DFT results

## AlGaSe2Te (R3m)
PET-OMAD-S+D3(BJ) (machine-learned potential) results
conventional cell volume (hexagonal axes, Z = 3): 350.6 Å³

## Hf3Nb2Al3N (P6_3/mcm)
DFT (PBEsol) results
conventional cell volume: 293.9 Å³
number of atoms in the cell: 18

## Ag2SeO4 (silver(I) selenate) (Fddd)
r²SCAN+D3(BJ) results
conventional cell volume (56 atoms): 810.2 Å³

## Nb2CN (P3m1)
DFT (PBEsol) results
conventional cell volume: 53.05 Å³
number of formula units Z: 1

## Y3In4Al2 (C2/m)
optPBE-vdW results
conventional cell volume (18 atoms): 434.1 Å³
volume per atom: 24.12 Å³

## Zr5Al13Ge2 (Immm)
DFT (r2SCAN) results
conventional cell volume: 694.8 Å³
number of atoms in the cell: 40
volume per atom: 17.37 Å³

## zinc-blende CdTe (F-43m)
PBE+D3(BJ) results
conventional cell volume: 279.9 Å³
number of atoms in the cell: 8

## GaInCr2O8 (P-3m1)
SevenNet-l3i5 (machine-learned potential) results
conventional cell volume: 189.1 Å³
number of formula units Z: 1

## La2Ag2Sn (P4/mbm)
DFT (r2SCAN) results
conventional cell volume: 269.3 Å³
number of atoms in the cell: 10

## Cs2Sc2Bi2S (I4/mmm)
DFT (PBEsol) results
conventional cell volume (14 atoms): 476.6 Å³
volume per atom: 34.05 Å³

## Cs2CaH4 (I4/mmm)
r²SCAN+rVV10 results
conventional cell volume (14 atoms): 318.2 Å³

## Al4Te3Se3 (Cm)
DFT (PBEsol) results
conventional cell volume: 590.8 Å³
number of formula units Z: 2

## β-chromium heminitride (P-31m)
DFT (PBEsol) results
conventional cell volume (9 atoms): 84.06 Å³

## KAuH2 (R-3m)
DFT-LDA results
remark: doubtful: it relaxed to a cell whose proportions differ from the given one's by over 8%
conventional cell volume (hexagonal axes): 216.8 Å³
number of atoms in the cell: 12

## YMn2Si2 (I4/mmm)
hybrid DFT (HSE06) results
remark: doubtful
conventional cell volume: 178.8 Å³
number of formula units Z: 2

## Cr5Al2C3 (R-3m)
DFT (PBEsol) results
conventional cell volume (hexagonal axes): 310.3 Å³
number of atoms in the cell: 30